Simulation summary

Task: estimate the HSE03 result for ZnSnCaSb₂ [Cmc2₁].
Answer: unit cell volume (Z = 4) 562.3 Å³